Calculated properties

## YCuS2 (Cm)
r²SCAN results
volume of the unit cell: 162.0 Å³
number of formula units Z: 2

## ZrRh₅In₄ (P4/mmm)
PBEsol results
volume of the conventional unit cell: 164.6 Å³
number of atoms in the cell: 10

## Sr₃TcH₇ (P6₃/mmc)
r²SCAN results
unit cell volume (22 atoms): 334.6 Å³

## strontium titanium oxide (R-3)
PBEsol results
unit cell volume (hexagonal axes): 391.9 Å³
number of formula units Z: 6

## ZrHfO4 (P-4m2)
PBE results
unit cell volume (6 atoms): 68.30 Å³

## TlY(C₂O₄)₂·4H₂O (I4₁/a)
r²SCAN+rVV10 results
volume of the unit cell: 1169 Å³
number of atoms in the cell: 104

## Li2SiSeO6 (R3)
PBE0+SOC results
unit-cell volume (hexagonal axes): 271.1 Å³
number of atoms in the cell: 30
volume per atom: 9.036 Å³

## InAl₃SbAs₃ (Pmm2)
MACE-MPA-0 (machine-learned potential) results
cell volume V (8 atoms): 210.7 Å³

## Ba₅SrIn₂O₂ (I4/mmm)
r²SCAN+rVV10 results
conventional cell volume: 636.2 Å³
number of atoms in the cell: 20

## Zn₄HfSiO₈ (I-4)
SevenNet-l3i5+D3(BJ) (machine-learned potential) results
volume of the conventional unit cell: 354.3 Å³
number of formula units Z: 2
volume per atom: 12.65 Å³

## NbMoGe₄ (P4/mmm)
r²SCAN results
cell volume V (6 atoms): 93.73 Å³

## BaSnHfTiO₆ (F-43m)
MACE-MPA-0 (machine-learned potential) results
volume of the unit cell: 544.7 Å³
number of formula units Z: 4

## ScInO₃ (R32)
PBEsol results
unit cell volume (hexagonal axes): 369.3 Å³
number of formula units Z: 6
volume per atom: 12.31 Å³

## TaWSe₃S (Pm)
BEEF-vdW results
unit cell volume: 132.9 Å³
number of formula units Z: 1

## spinel trihafnium tetranitride
PBEsol results
cell volume: 730.1 Å³
number of atoms in the cell: 56

## Pt₄Ag₅ (I4/mmm)
r²SCAN results
unit-cell volume (18 atoms): 293.0 Å³

## Co3In2O2 (R-3m)
PBEsol results
unit cell volume (hexagonal axes): 289.5 Å³
number of atoms in the cell: 21

## GeSnS₂Te₂ (P-3m1)
r²SCAN+rVV10 results
unit cell volume (6 atoms): 151.5 Å³

## TmNiSn (Pnma)
r²SCAN results
unit cell volume: 233.5 Å³
number of atoms in the cell: 12

## Sr₂YMoO₆ (C2/m)
r²SCAN+U results
unit cell volume: 279.2 Å³
number of formula units Z: 2

## Rb₂NaZnF₆ (Fm-3m)
PBEsol results
unit cell volume: 599.7 Å³
number of formula units Z: 4
volume per atom: 14.99 Å³

## K2Ag8Te3Se3 (Pmm2)
PBEsol results
unit cell volume (16 atoms): 391.0 Å³

## VB₃ (C2/m)
HSE06 results
conventional cell volume: 121.3 Å³
number of atoms in the cell: 16

## TmTh₂Pt₂AgSn₃ (Amm2)
r²SCAN+rVV10 results
conventional cell volume: 416.5 Å³
number of atoms in the cell: 18

## CaPb2 (R-3m)
WC results
unit cell volume (hexagonal axes): 299.3 Å³
number of formula units Z: 3

## Cs₄Au₂PBi (Amm2)
r²SCAN+rVV10 results
volume of the conventional unit cell: 616.4 Å³
number of atoms in the cell: 16
volume per atom: 38.53 Å³

## δ1-molybdenum mononitride
PBEsol results
cell volume: 19.79 Å³
number of formula units Z: 1
volume per atom: 9.897 Å³

## SiSn (F-43m)
r²SCAN results
volume of the conventional unit cell: 217.5 Å³
number of atoms in the cell: 8
volume per atom: 27.19 Å³

## Sc₄Si₃ (I-43d)
PET-OMat-S (machine-learned potential) results
cell volume V: 548.6 Å³
number of atoms in the cell: 28

## ordered Sr₀.₂₅Ca₀.₇₅S (P4/mmm)
SCAN results
cell volume V (8 atoms): 194.4 Å³

## CuZnW₂O₈ (P-1)
r²SCAN+U results
unit cell volume: 264.0 Å³
number of formula units Z: 2

## CuAuGe (P4/nmm)
r²SCAN results
volume of the conventional unit cell: 95.76 Å³
number of formula units Z: 2